Calculated properties

## La2ZnPdO6 (space group P2_1/c), temp. 600 K
r²SCAN results
κ_lat (a axis): 2.3 W m-1 K-1
b-direction phonon thermal conductivity kph: 1.9 W m-1 K-1
κL,c: 2.4 W m-1 K-1

## (Cl2)(AsF6) (space group C2/m)
HSE06 results
calculated electronic band gap: 1.59 eV